First-principles data

crystal	space group	method	result	measured
Pd6Bi intermetallic	R-3m, No. 166	r²SCAN	ΔE_hull 41 meV per atom; cohesive energy (E_coh) 3.97 eV/atom; density of states at the Fermi level 0.50 per eV per atom; unenhanced Sommerfeld coefficient γ 8.26 mJ/(mol K²); ρ 12.38 g cm⁻³; formation energy per atom including spin-orbit coupling -0.097 eV/atom	-
Cu2PtF6	C2/c	r2SCAN+rVV10	ΔE_hull 97 meV per atom; cohesive energy (E_coh) 3.76 eV/atom; density of states at the Fermi level 0.36 per eV per atom; unenhanced Sommerfeld coefficient γ 7.65 mJ/(mol K²); ρ 6.52 g cm⁻³; formation energy per atom including spin-orbit coupling -1.579 eV/atom	-
Sc4Co2RuGa intermetallic	R-3m, No. 166	r²SCAN	ΔE_hull 14 meV per atom; cohesive energy (E_coh) 4.82 eV/atom; density of states at the Fermi level 0.36 per eV per atom; unenhanced Sommerfeld coefficient γ 6.88 mJ/(mol K²); ρ 5.81 g cm⁻³	-
Mn4Pd15Bi	P4/mmm	r²SCAN	ΔE_hull 6 meV per atom; cohesive energy (E_coh) 4.17 eV/atom; density of states at the Fermi level 0.63 per eV per atom; unenhanced Sommerfeld coefficient γ 29.6 mJ/(mol K²); ρ 10.98 g cm⁻³; formation energy per atom including spin-orbit coupling -0.323 eV/atom	-
MgNiIn	Pnma	r²SCAN	ΔE_hull 31 meV per atom; cohesive energy (E_coh) 3.11 eV/atom; density of states at the Fermi level 0.40 per eV per atom; unenhanced Sommerfeld coefficient γ 2.85 mJ/(mol K²); ρ 5.82 g cm⁻³	-
La2InSn8 intermetallic	P4/mmm, No. 123	r²SCAN	ΔE_hull 88 meV per atom; cohesive energy (E_coh) 3.64 eV/atom; density of states at the Fermi level 0.52 per eV per atom; unenhanced Sommerfeld coefficient γ 13.5 mJ/(mol K²); ρ 7.01 g cm⁻³; formation energy per atom including spin-orbit coupling -0.336 eV/atom	-
Co3Ni2Rh2 intermetallic	C2/m, No. 12	r²SCAN	ΔE_hull 55 meV per atom; cohesive energy (E_coh) 4.88 eV/atom; density of states at the Fermi level 0.98 per eV per atom; unenhanced Sommerfeld coefficient γ 16.17 mJ/(mol K²); ρ 10.07 g cm⁻³	-
Sr2Ni2Ge2N	C2/m, No. 12	r²SCAN	ΔE_hull 48 meV per atom; cohesive energy (E_coh) 4.21 eV/atom; density of states at the Fermi level 0.45 per eV per atom; unenhanced Sommerfeld coefficient γ 7.49 mJ/(mol K²); ρ 5.58 g cm⁻³	-
PdGeTe	Pca21, No. 29	r²SCAN	ΔE_hull 25 meV per atom; cohesive energy (E_coh) 3.72 eV/atom; density of states at the Fermi level 0.14 per eV per atom; unenhanced Sommerfeld coefficient γ 0.99 mJ/(mol K²); ρ 8.02 g cm⁻³; formation energy per atom including spin-orbit coupling -0.304 eV/atom	-
Ir4SnBi12	Im-3	r2SCAN+rVV10	ΔE_hull 57 meV per atom; cohesive energy (E_coh) 3.80 eV/atom; density of states at the Fermi level 0.31 per eV per atom; unenhanced Sommerfeld coefficient γ 12.4 mJ/(mol K²); ρ 12.24 g cm⁻³; formation energy per atom including spin-orbit coupling 0.051 eV/atom	-
rock salt ZrP	-	r²SCAN	ΔE_hull 44 meV per atom; cohesive energy (E_coh) 6.05 eV/atom; density of states at the Fermi level 0.45 per eV per atom; unenhanced Sommerfeld coefficient γ 2.14 mJ/(mol K²); ρ 5.48 g cm⁻³	density 5.43 g/cm³ (α, X-ray)
Ag3SnBr2F6	C2/m, No. 12	r²SCAN	ΔE_hull 4 meV per atom; cohesive energy (E_coh) 3.28 eV/atom; density of states at the Fermi level 0.39 per eV per atom; unenhanced Sommerfeld coefficient γ 11.0 mJ/(mol K²); ρ 5.53 g cm⁻³; formation energy per atom including spin-orbit coupling -1.625 eV/atom	-
HfTa5 intermetallic	Cmmm, No. 65	r²SCAN	ΔE_hull 80 meV per atom; cohesive energy (E_coh) 7.62 eV/atom; density of states at the Fermi level 1.47 per eV per atom; unenhanced Sommerfeld coefficient γ 20.82 mJ/(mol K²); ρ 16.08 g cm⁻³; formation energy per atom including spin-orbit coupling 0.071 eV/atom	-
ZrTiAl4 intermetallic	F-43m, No. 216	r²SCAN	ΔE_hull 51 meV per atom; cohesive energy (E_coh) 4.61 eV/atom; density of states at the Fermi level 0.20 per eV per atom; unenhanced Sommerfeld coefficient γ 2.82 mJ/(mol K²); ρ 4.08 g cm⁻³	-
YZnAl3 intermetallic	I4mm, No. 107	r²SCAN	ΔE_hull 33 meV per atom; cohesive energy (E_coh) 3.66 eV/atom; density of states at the Fermi level 0.32 per eV per atom; unenhanced Sommerfeld coefficient γ 3.75 mJ/(mol K²); ρ 4.16 g cm⁻³	-
ScRuAl2 intermetallic	P21/m, No. 11	r²SCAN	ΔE_hull 95 meV per atom; cohesive energy (E_coh) 5.00 eV/atom; density of states at the Fermi level 0.43 per eV per atom; unenhanced Sommerfeld coefficient γ 4.00 mJ/(mol K²); ρ 4.97 g cm⁻³	-
Y2RuIrGa4 intermetallic	Amm2, No. 38	r²SCAN	ΔE_hull 54 meV per atom; cohesive energy (E_coh) 4.83 eV/atom; density of states at the Fermi level 0.70 per eV per atom; unenhanced Sommerfeld coefficient γ 13.20 mJ/(mol K²); ρ 8.54 g cm⁻³; formation energy per atom including spin-orbit coupling -0.706 eV/atom	-
lanthanum yttrium germanide (La3YGe2)	Immm, No. 71	r²SCAN	ΔE_hull 62 meV per atom; cohesive energy (E_coh) 4.67 eV/atom; density of states at the Fermi level 0.66 per eV per atom; unenhanced Sommerfeld coefficient γ 9.42 mJ/(mol K²); ρ 6.08 g cm⁻³	-
NdCuGa3 intermetallic	I4mm, No. 107	r²SCAN	ΔE_hull 0.0 meV per atom; density of states at the Fermi level 0.26 per eV per atom; unenhanced Sommerfeld coefficient γ 3.05 mJ/(mol K²); ρ 7.54 g cm⁻³	-
NbNiRu intermetallic	Amm2, No. 38	r²SCAN	ΔE_hull 51 meV per atom; cohesive energy (E_coh) 6.03 eV/atom; density of states at the Fermi level 0.60 per eV per atom; unenhanced Sommerfeld coefficient γ 4.26 mJ/(mol K²); ρ 10.05 g cm⁻³	-
SrNi2Ir intermetallic	Pmmn, No. 59	r²SCAN	ΔE_hull 44 meV per atom; cohesive energy (E_coh) 4.69 eV/atom; density of states at the Fermi level 0.60 per eV per atom; unenhanced Sommerfeld coefficient γ 5.64 mJ/(mol K²); ρ 8.46 g cm⁻³; formation energy per atom including spin-orbit coupling -0.141 eV/atom	-
HfFe2Al5 intermetallic	I4/mmm, No. 139	r²SCAN	ΔE_hull 70 meV per atom; cohesive energy (E_coh) 4.52 eV/atom; density of states at the Fermi level 0.48 per eV per atom; unenhanced Sommerfeld coefficient γ 9.12 mJ/(mol K²); ρ 5.99 g cm⁻³; formation energy per atom including spin-orbit coupling -0.313 eV/atom	-
CeIrGeH	P-6m2, No. 187	r²SCAN	ΔE_hull 16 meV per atom; cohesive energy (E_coh) 5.12 eV/atom; density of states at the Fermi level 0.72 per eV per atom; unenhanced Sommerfeld coefficient γ 6.84 mJ/(mol K²); ρ 10.78 g cm⁻³; formation energy per atom including spin-orbit coupling -0.798 eV/atom	-
LaMnIn5 intermetallic	P4/mmm, No. 123	r²SCAN	ΔE_hull 0.0 meV per atom; cohesive energy (E_coh) 3.11 eV/atom; density of states at the Fermi level 0.48 per eV per atom; unenhanced Sommerfeld coefficient γ 7.91 mJ/(mol K²); ρ 7.22 g cm⁻³	-